DFT results

According to DFT-HSE06, F replacing O in In<sub>3</sub>GaO<sub>6</sub> in Ia-3 (remark: further charges may be stable) has an E(+/0) - E<sub>VBM</sub> of 2.72 eV and a donor ionization energy (+/0) of 0.02 eV.
At the r2SCAN and r2SCAN+rVV10 level, MgZnTe<sub>2</sub> in I-42d shows a max. EO coefficient r<sub>ij</sub> of 3.06 pm/V, a maximum electro-optic figure of merit n³r of 47.4 pm/V and a maximum n³r/ε with ε along the applied field of 5.47 pm/V.
According to DFT-r2SCAN, Cu<sub>2</sub>BeGeS<sub>4</sub> in I-42m has a calculated density of 4.08 g cm⁻³, a decomposition energy ΔE<sub>d</sub> (compound minus competing phases) of 26 meV/atom and a cohesive energy E<sub>c</sub> of 4.00 eV per atom.
At the HSE06 with spin–orbit coupling level, AuTe₂Cl in Cmcm shows an intrinsic σ/τ along c at 300 K of 17 ×10¹⁸ per Ω m s, an intrinsic σ/τ along c at 600 K of 21 ×10¹⁸ per Ω m s and an intrinsic σ/τ along c at 900 K of 27 ×10¹⁸ per Ω m s.